Q: What does r2SCAN+SOC give for holes in Sc4O4Se3 (Amm2) (remark: The undoped crystal's own electrons and holes change the coefficient by 10 μV/K or more up to 10¹⁸ per cm³ at 900 K, and the second set's often at heavier doping and lower temperature too. Those values hang on the gap, and on giving electrons and holes the same relaxation time. r2SCAN usually makes a gap too narrow. HSE06 gives these bands a gap of 1.39 eV)?
A: The thermopower at 300 K for a doping level of 1e+18 cm⁻³ is 498 μV/K, the thermopower at 300 K for a doping level of 1e+19 cm⁻³ is 311 μV/K, the thermopower at 300 K for a doping level of 1e+20 cm⁻³ is 178 μV/K and the thermopower at 300 K for a doping level of 1e+21 cm⁻³ is 40 μV/K.

Q: What does HSE06+SOC give for mobile electrons in Bi2TeI (R-3m, no. 166)?
A: The thermopower at 300 K for a doping level of 1e+20 cm⁻³ is -33 μV/K and the thermopower at 300 K for a doping level of 1e+21 cm⁻³ is -20 μV/K.

Task: estimate the r2SCAN+SOC result for mobile electrons in Y3BiO7 (P-1, no. 2).
Answer: thermopower at 300 K for a doping level of 1e+18 cm⁻³ -464 μV/K, thermopower at 300 K for a doping level of 1e+19 cm⁻³ -270 μV/K, thermopower at 300 K for a doping level of 1e+20 cm⁻³ -106 μV/K and thermopower at 300 K for a doping level of 1e+21 cm⁻³ -28 μV/K

Task: estimate the HSE06+SOC result for hole-type charge carriers in BaSbF5 (Pbcm, no. 57).
Answer: thermopower at 300 K for a doping level of 1e+18 cm⁻³ 610 μV/K, thermopower at 300 K for a doping level of 1e+19 cm⁻³ 412 μV/K, thermopower at 300 K for a doping level of 1e+20 cm⁻³ 220 μV/K and thermopower at 300 K for a doping level of 1e+21 cm⁻³ 61 μV/K